PtIrSi4 (I4_1/amd); DFT (r2SCAN); G-modulus: 37.7 GPa; modulus of elasticity: 106 GPa; Poisson coefficient: 0.40; mass per unit volume: 8.88 g/cm3; bulk modulus: 184 GPa; universal anisotropy index A^U: 1.5
Be4TeO7 (F-43m); DFT (r2SCAN); G-modulus: 122 GPa; modulus of elasticity: 305 GPa; Poisson coefficient: 0.25; mass per unit volume: 4.20 g/cm3; bulk modulus: 201 GPa; universal anisotropy index A^U: 0.36 [lab value: density 4.2 g/cm³ (cubic, powder, measured density)]
ZnPd7 (I4/mmm); DFT (r2SCAN); G-modulus: 48.9 GPa; modulus of elasticity: 134 GPa; Poisson coefficient: 0.37; mass per unit volume: 11.4 g/cm3; bulk modulus: 179 GPa; universal anisotropy index A^U: 1.4
Sn2Ti6As (P-62m); DFT (r2SCAN); G-modulus: 56.8 GPa; modulus of elasticity: 148 GPa; Poisson coefficient: 0.30; mass per unit volume: 6.18 g/cm3; bulk modulus: 125 GPa; universal anisotropy index A^U: 0.39
Zn5PtY6 (Cmmm); DFT (r2SCAN); G-modulus: 37.9 GPa; modulus of elasticity: 96.9 GPa; Poisson coefficient: 0.28; mass per unit volume: 6.56 g/cm3; bulk modulus: 72.6 GPa; universal anisotropy index A^U: 0.30
La3Co4Si4 (I-43m); DFT (r2SCAN); G-modulus: 64.5 GPa; modulus of elasticity: 161 GPa; Poisson coefficient: 0.24; mass per unit volume: 6.50 g/cm3; bulk modulus: 104 GPa; universal anisotropy index A^U: 0.09
AgNi3Zr8 (P4/mmm); DFT (r2SCAN); G-modulus: 47.2 GPa; modulus of elasticity: 125 GPa; Poisson coefficient: 0.32; mass per unit volume: 7.31 g/cm3; bulk modulus: 119 GPa; universal anisotropy index A^U: 0.45
Sc2Ir6C (Fm-3m); DFT (r2SCAN); G-modulus: 152 GPa; modulus of elasticity: 386 GPa
CuCa (P2_1/m); DFT (r2SCAN); G-modulus: 20.6 GPa; modulus of elasticity: 52.8 GPa; Poisson coefficient: 0.28; mass per unit volume: 3.65 g/cm3; bulk modulus: 39.8 GPa; universal anisotropy index A^U: 0.14 [lab value: density 3.53 g/cm³ (β, X-ray diffraction)]
alpha-MgCl2 (R-3m); r2SCAN+rVV10; G-modulus: 14.0 GPa; modulus of elasticity: 35.2 GPa; Poisson coefficient: 0.25; mass per unit volume: 2.38 g/cm3; bulk modulus: 20.0 GPa; universal anisotropy index A^U: 4.0 [lab value: density 2.325 g/cm³ (hexagonal, observed)]
SrSe2 (C2/c); r2SCAN+rVV10; G-modulus: 18.6 GPa; modulus of elasticity: 48.3 GPa; Poisson coefficient: 0.30; mass per unit volume: 4.72 g/cm3; bulk modulus: 39.5 GPa; universal anisotropy index A^U: 1.1
ReTi2B2 (P4/mbm); DFT (PBEsol); G-modulus: 203.7 GPa; modulus of elasticity: 488 GPa